KSr(CO$_{3}$)F (No. 187) by DFT (r2SCAN) => largest Pockels coefficient 4.89 pm/V, largest n3r 17.7 pm/V, largest n3r over the permittivity along the field 1.33 pm/V
AlPS$_{4}$ (No. 16) by r2SCAN and r2SCAN+rVV10 => largest Pockels coefficient 0.39 pm/V, largest n3r 2.82 pm/V, largest n3r over the permittivity along the field 0.52 pm/V
Hf(H$_{2}$PO$_{4}$)(PO$_{4}$)·2H$_{2}$O (No. 4) by r2SCAN and r2SCAN+rVV10 => largest Pockels coefficient 0.81 pm/V, largest n3r 3.16 pm/V, largest n3r over the permittivity along the field 0.46 pm/V
BaAlSiH (No. 156) by DFT (r2SCAN) => largest Pockels coefficient 8.47 pm/V, largest n3r 284 pm/V, largest n3r over the permittivity along the field 15.9 pm/V
LaGaSe$_{2}$ (No. 6) by r2SCAN and r2SCAN+rVV10 => largest Pockels coefficient 6.85 pm/V, largest n3r 273 pm/V, largest n3r over the permittivity along the field 13.1 pm/V
Ga2Te2Se (Cc) by r2SCAN and r2SCAN+rVV10 => largest Pockels coefficient 7.61 pm/V, largest n3r 211 pm/V, largest n3r over the permittivity along the field 17.1 pm/V